C (Fd-3m, #227), interstitial C neighboring interstitial C; hybrid DFT (HSE06) (remark: shallow levels aren't counted); most positive stable charge state: 1 e; minimum stable defect charge q: -1 e
4H-SiC, Be at the Si position neighboring B at the Si position; hybrid DFT (HSE06) (remark: shallow levels aren't counted); most positive stable charge state: 0 e; minimum stable defect charge q: -3 e